Simulation summary

At the r²SCAN with spin–orbit coupling level, positive charge carriers (holes) in corundum-type Tm2S3 shows a S (600 K, doping 1e+18 cm⁻³) of 675 uV/K, a S (600 K, doping 1e+19 cm⁻³) of 478 uV/K, a S (600 K, doping 1e+20 cm⁻³) of 289 uV/K and a S (600 K, doping 1e+21 cm⁻³) of 144 uV/K.
At the r²SCAN+rVV10 with HSE06 band edges level, a Se vacancy defect in monoclinic SbSe2 (C2/m) (Wyckoff 4i, x = 0.39, y = 0, z = 0.93, growth conditions giving the defect its lowest formation energy) (remark: further charges may be stable) shows a formation energy in the 0 charge state with the Fermi level at the valence band maximum of 0.72 eV and a formation energy in the -2 charge state with the Fermi level at the valence band maximum of 2.79 eV.
According to PET-OMat-S (machine-learned potential), hexagonal ScNi3Ga2 (P6_3/mmc) (-1% uniaxial strain parallel to [0001]) has a cell volume per atom of 13.7 A^3/atom.
According to Boltzmann transport with scattering in proportion to the density of states (r²SCAN's bands fitted to HSE06's, with spin-orbit coupling), SrNiO3 (R32) (temperature: 600, bands: hse06, doping: 19) has a S (ne = 10¹⁹ cm⁻³, T = 600 K, τ⁻¹ ∝ DOS) of -511 uV/K and a Seebeck coefficient at 600 K and a hole concentration of 10¹⁹ cm⁻³ (scattering rate proportional to the DOS) of 572 uV/K.
According to r2SCAN, Ba2Pt4AgGa3 (P-4m2) has a K0 of 95 GPa.
According to r²SCAN+rVV10 with HSE06 band edges, a Ba-on-Ag antisite defect in hexagonal BaAgSb (P6_3/mmc) (Δμ at the growth limit of lowest defect ΔHf) has an energy of defect formation with the Fermi level at the gap centre of 2.06 eV.
According to r²SCAN+rVV10, orthorhombic RbDy2Cl7 (Pnma) (temp. 300 K) has an upper cut-off frequency enclosing 50% of the integrated spectral thermal conductivity κ(ω) of 29 cm⁻¹ and an upper cut-off frequency enclosing 90% of the integrated spectral thermal conductivity κ(ω) of 129 cm⁻¹.
At the r²SCAN+rVV10 level, chalcopyrite AgAlTe2 (temperature: 300) shows a lattice thermal conductivity along the most conductive direction at 300 K (BTE, r2SCAN) of 1.56 W/mK, a lattice contribution to the thermal conductivity at 300 K (directional average, single isotope per element, r2SCAN + BTE) of 1.52 W/mK, a r2SCAN BTE 4ph share of heat-carrying phonon scattering at T = 300 K of 26.0 %, a MFP below which phonons contribute 50% of κ_lat at 300 K (r²SCAN, BTE) of 47.0 nm, a lattice thermal conductivity along the a axis at 300 K from the Boltzmann transport equation with r2SCAN of 1.56 W/mK and a BTE-calculated b-direction phonon thermal conductivity κph at 300 K in r2SCAN of 1.56 W/mK.
According to r2SCAN, orthorhombic TiCrMn (Imma) has a N(EF) of 0.55 per eV per atom.
According to r2SCAN, cubic Cm2RuH6 (Fm-3m) has a Cm-site μ_spin magnitude (incl. SO coupling) of 6.55 μ_B, a magnitude of the Ru spin magnetic moment with spin-orbit coupling of 0.15 μ_B and a total ms (with SOC) of 14.98 μB per formula unit.
According to PBEsol, a (10-10) film of Ca3IrAl3Si2 (about 12 Å thick (on the ordered crystal's own axes)) has a work function Φ of 2.98 eV.
According to r2SCAN, tetragonal VRh6Ir (P4/mmm) has a N(EF) of 1.02 per eV per atom.